First-principles data

At the r²SCAN+U level, NaPu(PO4)2 (C2/m) shows a magnetic moment per atom of 0.25 μB per atom.

According to RPA@r²SCAN, Li2GeSSe2 (Imm2, #44) has an enthalpy of formation of -0.94 eV atom⁻¹.

According to HSE06 hybrid DFT, Sr2MoO4 (Pbca, #61) has a maximum absolute site-projected moment within Mo spheres of 0.96 Bohr magnetons.

According to r2SCAN meta-GGA, YNiSb (P63mc) has a 4d orbital population per Y atom (occupied states) of 2.3, an yttrium 4d band centre (filled states only, Fermi level at zero) of -3.05 eV, a 3d orbital population per Ni atom (occupied states) of 9.0, a nickel 3d band centre (filled states only, Fermi level at zero) of -2.00 eV, a 5s orbital population per Sb atom (occupied states) of 1.5 and an antimony 5s band centre (filled states only, Fermi level at zero) of -10.50 eV.

According to r²SCAN+rVV10, C26H26F2O2Ti (C2, #5) has a 3d orbital population per Ti atom (occupied states) of 2.2, a normalized first moment of the occupied Ti 3d projected density of states about the VBM of -2.66 eV, a 1s orbital population per H atom (occupied states) of 0.7, a normalized first moment of the occupied H 1s projected density of states about the VBM of -5.72 eV, a 2p orbital population per C atom (occupied states) of 2.9 and a normalized first moment of the occupied C 2p projected density of states about the VBM of -4.72 eV.

According to r²SCAN + SOC, p-type carriers in Cu2ZnSiSe2S2 (Fmm2, #42) has a max. power factor/τ (Seebeck magnitude ≥ 100 μV/K, T = 300 K) of 18 ×10¹⁰ W/(m K² s).

According to r2SCAN meta-GGA, Fe4AlGe (C2/m, #12) has a volume increase of the N-filled structure relative to the unfilled host of 33.5 %, an average binding energy E_b of N inserted into the lattice voids of -0.34 eV and an energy above competing phases after full N insertion of 486 meV atom⁻¹.

According to SCAN+rVV10, lanthanum pyrosilicate (P21, #4) has an electron band mass of 1.25 m0.

According to r2SCAN meta-GGA, ε-titanium(II) oxide has a density of states N(E) averaged over approximately E_F ± 0.4 eV of 0.192 states/eV per atom.

According to r2SCAN meta-GGA, GaAl4P5 (Imm2, #44) (at 600 K) has a 3rd-order/2nd-order force ratio in percent for thermal displacements with classical statistics of 22, a 4ph percentage of the scattering rate of heat-carrying modes of 11 and a Wigner coherence term as a percentage of total κ_L of 2.

According to r²SCAN+rVV10, NaAgHgCl4 (Imma, #74) has a mean Bader atomic volume of sodium of 8.8 Å3, a mean Bader atomic volume of silver of 19.5 Å3, a mean Bader atomic volume of mercury of 21.4 Å3 and a mean Bader atomic volume of chlorine of 28.2 Å3.

According to r2SCAN meta-GGA, TiTa2Mo6 (P-31m) has a lightness (L*) of 80, a CIELAB a* of 2, a b* of -1 and a colour coordinate C* (CIELAB) of 2.